Q: What does r2SCAN meta-GGA give for monoclinic Sc₆SnP₂Se₃ in C2/m, no. 12?
A: The bare Drude plasma energy is 3.36 eV, the minimum Drude plasma frequency over polarization directions is 2.67 eV, the lowest-energy plasmon is 17.53 eV, the solar absorptance αs (opaque) is 59 %, the visible light transmittance of a 10 nm film is 43 % and the hyperbolic bandwidth is 0.00 eV.

Q: What does r2SCAN meta-GGA give for ZrCu7In5 in Imm2?
A: The bare Drude plasma energy is 4.42 eV, the minimum Drude plasma frequency over polarization directions is 4.00 eV, the lowest-energy plasmon is 12.70 eV, the Q_LSP (−ε′/ε″) at 633 nm is 0.17, the solar absorptance αs (opaque) is 36 % and the visible light transmittance of a 10 nm film is 23 %.